compound	space group	case	theory	remark	net magnetization [μB per atom]
Hf<sub>3</sub>SnO<sub>8</sub>	Cmmm	-	DFT (r2SCAN)	-	0.00
BaGd<sub>2</sub>CuO<sub>5</sub> (Gd211)	Pnma	-	r²SCAN+D3	in its own antiferromagnetic order	0.00
Zr<sub>3</sub>WN<sub>6</sub>	Ia-3	-	DFT (r2SCAN)	-	0.00
CdMoF<sub>6</sub>	R-3	+1.6% biaxial strain parallel to (0001)	r²SCAN+rVV10	-	0.25
RbEuHgSe<sub>3</sub>	Cmcm	-	r²SCAN+rVV10	-	0.00
V<sub>2</sub>NiCu	Cmme	-	DFT (r2SCAN)	-	0.00
AcGaRuO<sub>6</sub>	P-31c	-	DFT (r2SCAN)	-	0.00
PtMn	P4/mmm	+0.75% uniaxial strain along [100]	DFT (PBEsol)	-	0.00
Sc<sub>2</sub>TaCo<sub>3</sub>	Cmmm	-	r²SCAN+rVV10	-	0.36
CuCrTe<sub>2</sub>	Cm	-	LAK	not the ground state	0.00
V<sub>4</sub>N<sub>5</sub>	I4/m	-	DFT (r2SCAN)	-	0.00
Ba<sub>4</sub>Sr<sub>3</sub>	I4/mmm	-	DFT (r2SCAN)	-	0.04